First-principles data

According to DFT-PBEsol, TiCo5Al4 intermetallic in #123 (+2% strain applied along the [110] axis) has a density of electronic states g(E) within roughly 0.2 eV on either side of the Fermi level of 0.517 states/eV per atom, a spin polarisation near the Fermi level of 8.83 %, a largest atomic spin magnetic moment of 0.275 μB, an E_strain of 3.928 meV atom⁻¹ and a tension-positive uniaxial stress of 5.876 GPa.
According to DFT-r2SCAN, a (130) slab of scandium telluride Sc3Te in #63 has a workfunction of 3.28 eV.
According to vdW-DF3-opt2, zinc-blende AlSb has an incompressibility of 52 GPa. When it is measured, the bulk modulus is 58 GPa (zincblende).
According to DFT-r2SCAN, ScAg3 intermetallic in #59 has a plasma energy of 4.52 eV, a Fermi-surface rms average of v_F of 5.65 ×10⁵ m/s, a figure of merit ρ_0λ of 14.5 ×10⁻¹⁶ Ω m², a minimum plasma frequency of 3.67 eV, a maximum Drude plasma frequency of 5.04 eV and a ρλ along the most favorable axis of 11.7 ×10⁻¹⁶ Ω m².
At the DFT-r2SCAN level, AgCu2PS4 in #121 (remark: signs depend on the cell's orientation) shows a lattice-mediated part of the Pockels coefficient r41 of 0.66 pm/V and a lattice-mediated part of the Pockels coefficient r63 of 0.51 pm/V.
According to DFT-HSE06, ReTe2Cl12 in P-1 has a computed E_g (direct) of 2.62 eV.
According to r2SCAN+rVV10, a (10-13) slab of magnesium telluride MgTe in #181 (remark: perhaps lowered by a distortion) has a surface energy σ of 0.45 J m⁻².
At the DFT (LDA) level, Ti10CdIn intermetallic in #12 (-2% strain applied along the [100] axis) shows an atomic volume of 16.6 Å3/atom.
According to r2SCAN+rVV10 shifted to the HSE06 gap, the lithium uranium bromide LiUBr6 in #5 has a computed E_onset − E_g of 0.33 eV, a direct-transition absorption onset at α = 10 × 10⁴ cm⁻¹ of 3.29 eV, a direct absorption coefficient at 589 nm of 0.00 per μm and an ideal solar cell efficiency for a 0.5 μm thick absorber with direct absorption only of 4.1 %.
At the DFT-r2SCAN level, substitutional Cd on the Y site in Y2C3N6 in #12 (substituted fraction x = 1/8) shows a cell spin magnetic moment of 1 μB and a largest atomic spin magnetic moment of 0.132 μB.
According to r2SCAN+rVV10, KNaZnCl4 in P21/m has a DOS effective mass m_d* of the conduction band of 0.44 m0, a CB effective density of states at 300 K of 7.4e+18 cm⁻³, an energy separation between the two lowest conduction bands of 1.34 eV, a valence-band hole effective mass of 1.8 m0, a m_dh* of 3.7 m0 and a valence-band effective DOS at 300 K of 1.7e+20 cm⁻³.
At the DFT-PBEsol level, ordered Ge0.75Si0.25 in #51 (+3% biaxial strain in (010), no Poisson relaxation) shows a lowest optical phonon frequency at Γ (imaginary shown as negative) of 65.79 cm^-1.
At the DFT-r2SCAN level, LaPO4 in P21/c shows a root-mean-square displacement of La along one axis at 0 K of 0.033 Å, a root-mean-square displacement of P along one axis at 0 K of 0.039 Å and a root-mean-square displacement of O along one axis at 0 K of 0.059 Å.
According to r2SCAN+rVV10, Nb17Se3S4 in #99 has a computed bandgap of 0.00 eV.
According to DFT-r2SCAN, Sn4PbS2Se3 in #44 (under 3 GPa) has a lowest optical phonon frequency at Γ (imaginary shown as negative) of -80.07 cm^-1.
At the r2SCAN+rVV10 level, C8H12O6P2 in #14 shows an energy above hull (E_hull) of 65 meV atom⁻¹, a cohesion energy of 4.80 eV per atom and a ρ of 1.70 g/cm^3.
According to DFT-r2SCAN, SrPd6Cu6 intermetallic in #71 has a mean Bader atomic volume of strontium of 15.9 Å^3, a mean Bader atomic volume of palladium of 17.0 Å^3 and a mean Bader atomic volume of copper of 12.0 Å^3.
According to DFT-PBEsol, Rh2Cu3 intermetallic in #166 has an incompressibility of 182 GPa.
At the DFT-r2SCAN level, Ti4Nb3Bi in P4/mmm shows a closest Ti–Nb contact distance of 2.82 Å and a closest Ti–Bi contact distance of 2.94 Å.
According to r2SCAN+rVV10, CHKN2 in P212121 has an energy above hull (E_hull) of 21 meV atom⁻¹, a cohesion energy of 4.52 eV per atom and a ρ of 1.91 g/cm^3.
At the r2SCAN+rVV10 level, Sn2Sb2Te5 in #164 shows a stiffness coefficient c11 of 79.5 GPa, a stiffness coefficient c12 of 19.3 GPa, a stiffness coefficient c13 of 23.3 GPa, a stiffness coefficient c33 of 42.4 GPa, a stiffness coefficient c44 of 30.4 GPa and a stiffness coefficient c14 of -14.8 GPa.
At the PET-OMat-S (machine-learned potential) level, the nickel platinum germanide NiPtGe2 in #11 shows a formation energy from the elements of -0.27 eV per atom.
At the optB88-vdW level, Ni3In2Bi intermetallic in #187 shows a lowest optical phonon frequency at Γ (imaginary shown as negative) of 76.58 cm^-1.
According to EAM (force field), AgAu2Cu5 intermetallic in #65 has an atomic volume of 14.0 Å3/atom.